DFT results

F on N's site next to Fe on Ga's site in wurtzite GaN (P63mc) was studied in r²SCAN, where its binding energy (positive if they attract) (F_N(+2) + Fe_Ga(0) → F_N–Fe_Ga(+2)) equals 0.07 eV and its binding energy (positive if they attract) (F_N(+2) + Fe_Ga(-1) → F_N–Fe_Ga(+1)) equals 1.83 eV. Within HSE, a nearest-neighbor Ba_Hf–Si_Hf pair in monoclinic HfO2 is found to have a binding energy (positive if they attract) (Ba_Hf(-2) + Si_Hf(0) → Ba_Hf–Si_Hf(-2)) of 1.39 eV. A nearest-neighbor Al_Ga–Sn_In pair in monoclinic InGaZnO4 (P2/m) (an ordered alloy) was studied in HSE, where its binding energy (positive if they attract) (Fermi level at the valence band's top) equals 0.01 eV, its binding energy (positive if they attract) (Fermi level at mid-gap) equals 0.01 eV, its binding energy (positive if they attract) (Fermi level at the conduction band's bottom) equals 0.01 eV and its binding energy (positive if they attract) (between neutral defects) equals 0.01 eV. Within HSE, a nearest-neighbor H_i–H_i pair in α-Al2O3 (remark: a lower state of H_i–H_i(+3) may be missing) is found to have a binding energy (positive if they attract) (Fermi level at the valence band's top) of 0.51 eV.